Compound & Symmetry & Case & Theory & Remark & Result \\
\hline
Mg4Ag4Zn7Ga & C2/m & close pair & r2SCAN+SOC & - & N(E) within ~0.4 eV of EF 0.277 states/eV per atom \\
SrNiCuGa & R3m & - & r²SCAN & - & elastic stiffness constant C11 158 GPa; elastic stiffness constant C12 62.4 GPa; elastic stiffness constant C13 21.1 GPa; elastic stiffness constant C33 104 GPa; elastic stiffness constant C44 13.5 GPa; elastic stiffness constant C14 0.3 GPa \\
HfTi2InB & P4/mmm & - & r²SCAN & - & magnitude of ms(Ti) with SOC 0.29 μ_B \\
La3CuSiSe7 & P63 & Cu_Si, in the growth that favours it most & r2SCAN+rVV10 with HSE06 band edges & further charges may be stable & formation energy at the VBM for charge state -1 2.06 eV; formation energy at the VBM for charge state -2 2.97 eV; formation energy at the VBM for charge state -3 4.37 eV \\
Sc3RhGa2AlGe2 & Amm2 & - & r²SCAN & - & reflectance (λ = 450 nm) 54 %; reflectance (λ = 550 nm) 48 %; reflectance (λ = 633 nm) 49 %; reflectance (λ = 650 nm) 50 % \\
Cs2MnBr6(111) & Fm-3m & 12.2 Å film & PBEsol & - & surface ionization potential 5.91 eV \\
Cu2HgHfS3Se & Cm & - & PET-OMAD-S (machine-learned potential) & - & cell volume per atom 21.2 A^3/atom \\
CuMg2AlSe4 & I-42m & - & GW (G0W0 from r2SCAN) & - & quasi-particle pole strength at the valence band top 0.71; quasiparticle weight at the conduction band minimum 0.81 \\
RaMnPoO6 & P312 & - & HSE06 & - & calculated band gap Eg 2.92 eV \\
(H3O)2C2O2N8 & C2/m & - & r2SCAN+rVV10 & - & electron DOS mass mde 2.4 m₀; effective density of states in the conduction band at room temperature 9.4e+19 cm⁻³; energy distance from the lowest conduction band to the next 0.70 eV; mh* 4.2 m₀; density-of-states mass md* for holes 4.9 m₀; valence-band effective DOS at room temperature 2.7e+20 cm⁻³ \\
dipotassium ditelluride & Pbam & -1.6% biaxial strain in the (001) plane & PBEsol & doubtful & ε∞ (isotropic average) 8.826; static refractive index n(0) averaged over directions 2.971 \\
ordered Cu2Sn0.5Si0.5SeTe2 & Cm & - & r²SCAN & - & heat of formation -0.18 eV/atom \\
Na5Al(PO4)2F2 & P-3 & - & r²SCAN & - & electron DOS mass mde 0.52 m₀; effective density of states in the conduction band at room temperature 9.5e+18 cm⁻³; energy distance from the lowest conduction band to the next 1.74 eV; mh* 12 m₀; density-of-states mass md* for holes 9.2 m₀; valence-band effective DOS at room temperature 7e+20 cm⁻³ \\
K3NaAu2Bi2 & Pm & - & LDA & doubtful: it includes the strain energy of another functional's geometry & heat of formation -0.39 eV/atom \\
HfFe4Sb & F-43m & - & r²SCAN & - & per-atom electron population of the occupied Hf(5d) states 3.3; normalized first moment of the occupied Hf 5d projected density of states about EF -2.68 eV; per-atom electron population of the occupied Fe(3d) states 6.8; normalized first moment of the occupied Fe 3d projected density of states about EF -2.49 eV; per-atom electron population of the occupied Sb(5s) states 1.5; normalized first moment of the occupied Sb 5s projected density of states about EF -10.73 eV \\
CaNiGa2 & Cmcm & - & r²SCAN & - & maximum phonon frequency 243 cm^-1; phonon band center 156 cm^-1; Debye temperature from the mean phonon frequency 300 K; largest gap in the vibrational density of states (VDOS) 0 cm^-1; zero-point energy 29.0 meV atom⁻¹; specific heat at constant volume at 298 K 0.398 J/(g K) \\